Computed values

Ca6PN2Br3 (C2/m) by r²SCAN -> electrons per atom (filled shells, P 3p) 5.0, band centre from the valence band top (filled shells, P 3p) -0.55 eV, electrons per atom (filled shells, N 2p) 4.9, band centre from the valence band top (filled shells, N 2p) -0.67 eV, electrons per atom (filled shells, Br 4p) 5.7, band centre from the valence band top (filled shells, Br 4p) -4.12 eV
Pt₂TaSSe₅ (P3m1), 3 GPa by rVV10 -> lowest optical phonon at the zone centre (negative if imaginary) 29.98 cm⁻¹
(31-2)-oriented Sr₅SeS₄ surface (C2/m), terminated by Sr₅SeS₄ over Sr₅SeS₄ by r2SCAN+rVV10 -> outer atoms move out from slab middle (Sr) -0.06 Å, outer atoms move out from slab middle (S) -0.02 Å, outer atoms move out from slab middle (Se) 0.11 Å
VWMo6 (P4/mmm) by PBEsol+SOC -> phonon energy below which half of the resistivity at 77 K lies 23 meV
Fe₂DySi₂ (I4/mmm) by r²SCAN -> permittivity at 633 nm (ε1) 1.9, permittivity at 633 nm (ε2) 15
Pt₂PdNi₂Fe₂ (C2/m) by r²SCAN -> magnetisation 1.12 T, spin polarisation at Fermi level -70 %
ZnYMgCa (P4mm) by PET-OMat-S (machine-learned potential) (remark: doubtful: it relaxed to a cell whose proportions differ from the given one's by over 8%) -> lowest optical phonon at the zone centre (negative if imaginary) 110.3 cm⁻¹
glassy aluminum phosphorus boron oxide (Al₀.₆P₀.₂₈B₀.₁₂O₁.₇₈) by r2SCAN+rVV10 (remark: a learned potential made the glass) -> density 2.689 g/cm³, Young's modulus 95.999 GPa, mean coordination of the cations 4.167, mean bond length 1.686 Å, formation energy -2.894 eV/atom